Simulation summary

[r²SCAN+U+rVV10 shifted to the HSE06 gap] Br8CoFe2Rb (No. 1): calculated E_onset − Eg = 0.22 eV, direct optical absorption onset E_onset at 10 μm⁻¹ = 2.73 eV, optical absorption coefficient for vertical transitions at a wavelength of 589 nm = 0.00 per μm, limiting efficiency of a 0.5-micrometre-thick solar cell based on the direct absorption spectrum = 18.0 %
[r²SCAN+rVV10 shifted to the HSE06 gap] DyLi4Sm3Te8 (No. 166) (remark: 4f levels left out): calculated E_onset − Eg = 1.25 eV, direct optical absorption onset E_onset at 10 μm⁻¹ = 2.70 eV, optical absorption coefficient for vertical transitions at a wavelength of 589 nm = 0.059 per μm, limiting efficiency of a 0.5-micrometre-thick solar cell based on the direct absorption spectrum = 5.9 %
[r²SCAN+U+rVV10 shifted to the HSE06 gap] lithiophorite (Al2H6LiMn3O12): calculated E_onset − Eg = 0.12 eV, direct optical absorption onset E_onset at 10 μm⁻¹ = 4.42 eV, optical absorption coefficient for vertical transitions at a wavelength of 589 nm = 0.00 per μm, limiting efficiency of a 0.5-micrometre-thick solar cell based on the direct absorption spectrum = 3.9 %
[r²SCAN shifted to the HSE06 gap] LaCuO3 (Pbcm): calculated E_onset − Eg = 0.29 eV, direct optical absorption onset E_onset at 10 μm⁻¹ = 2.90 eV, optical absorption coefficient for vertical transitions at a wavelength of 589 nm = 0.00 per μm, limiting efficiency of a 0.5-micrometre-thick solar cell based on the direct absorption spectrum = 8.3 %
[r²SCAN+U shifted to the HSE06 gap] Mn2O3 (No. 148): calculated E_onset − Eg = 0.10 eV, direct optical absorption onset E_onset at 10 μm⁻¹ = 1.93 eV, optical absorption coefficient for vertical transitions at a wavelength of 589 nm = 25 per μm, limiting efficiency of a 0.5-micrometre-thick solar cell based on the direct absorption spectrum = 30.0 %
[r²SCAN+rVV10 shifted to the HSE06 gap] In2S3SeY2 (No. 156): calculated E_onset − Eg = 1.16 eV, direct optical absorption onset E_onset at 10 μm⁻¹ = 2.87 eV, optical absorption coefficient for vertical transitions at a wavelength of 589 nm = 0.00 per μm, limiting efficiency of a 0.5-micrometre-thick solar cell based on the direct absorption spectrum = 5.8 %
[r²SCAN+rVV10 shifted to the HSE06 gap] Ag2CdSiSe4 (I-42m): calculated E_onset − Eg = 0.10 eV, direct optical absorption onset E_onset at 10 μm⁻¹ = 2.82 eV, optical absorption coefficient for vertical transitions at a wavelength of 589 nm = 4.3 per μm, limiting efficiency of a 0.5-micrometre-thick solar cell based on the direct absorption spectrum = 28.0 %
[r²SCAN shifted to the HSE06 gap + spin-orbit coupling] Cs2K2O6Pu (No. 12): calculated E_onset − Eg = 0.05 eV, direct optical absorption onset E_onset at 10 μm⁻¹ = 4.12 eV, optical absorption coefficient for vertical transitions at a wavelength of 589 nm = 0.00 per μm, limiting efficiency of a 0.5-micrometre-thick solar cell based on the direct absorption spectrum = 9.8 %
[r²SCAN+rVV10 shifted to the HSE06 gap] Sc2Te3 (No. 11): calculated E_onset − Eg = 0.49 eV, direct optical absorption onset E_onset at 10 μm⁻¹ = 1.73 eV, optical absorption coefficient for vertical transitions at a wavelength of 589 nm = 19 per μm, limiting efficiency of a 0.5-micrometre-thick solar cell based on the direct absorption spectrum = 20.8 %
[r²SCAN+rVV10 shifted to the HSE06 gap] Cl4CsGeRb (No. 107): calculated E_onset − Eg = 0.00 eV, direct optical absorption onset E_onset at 10 μm⁻¹ = 2.24 eV, optical absorption coefficient for vertical transitions at a wavelength of 589 nm = 0.00 per μm, limiting efficiency of a 0.5-micrometre-thick solar cell based on the direct absorption spectrum = 19.5 %
[r²SCAN shifted to the HSE06 gap] CoGeTe (Pbca): calculated E_onset − Eg = 0.30 eV, direct optical absorption onset E_onset at 10 μm⁻¹ = 1.59 eV, optical absorption coefficient for vertical transitions at a wavelength of 589 nm = 37 per μm, limiting efficiency of a 0.5-micrometre-thick solar cell based on the direct absorption spectrum = 20.6 %
[r²SCAN shifted to the HSE06 gap] AsCu3S3 (No. 15): calculated E_onset − Eg = 0.40 eV, direct optical absorption onset E_onset at 10 μm⁻¹ = 2.48 eV, optical absorption coefficient for vertical transitions at a wavelength of 589 nm = 0.00 per μm, limiting efficiency of a 0.5-micrometre-thick solar cell based on the direct absorption spectrum = 14.9 %